Crystal, Space group, Method, Remark, Total magnetic moment per formula unit [μB]
La2LuTh, P-3m1, PBEsol, -, 0.00
F3Li3Ni4O4, "I4/mmm, no. 139", r2SCAN, -, 0.00
Fe4MnSc, "F-43m, no. 216", LDA+SOC, -, 9.92
GdNa2O6Os, "C2/m, no. 12", r2SCAN, -, 0.00
CsCuSe3Th, "Cmcm, no. 63", r2SCAN, -, 0.00
N4TiZn2Zr, "Pm, no. 6", HSE06+D3, -, 0.00
Cl12FeLiW3, "P312, no. 149", r2SCAN+U+rVV10, the magnetic order is undecided, 1.00
Ga2GeLa2, "Cmcm, no. 63", r2SCAN, -, 0.00
CuO13S4, "P21/c, no. 14", r2SCAN+U+rVV10, the magnetic order is undecided, 1.00
Fe2Ni3O12Te2, "C2, no. 5", r2SCAN, -, 0.00
cubic CrF3K, -, r2SCAN, -, 4.0
In2Pd5Tb, "I4/mmm, no. 139", r2SCAN, 4f moments left out, 0.00
YCuTe2, P63mc, HSE06+D3, -, 0.00
BaLa3In2, Pm, r2SCAN, -, 0.97
Co17La2, "R-3m, no. 166", PBEsol, -, 24.78
I3P, "P63, no. 173", r2SCAN, -, 0.00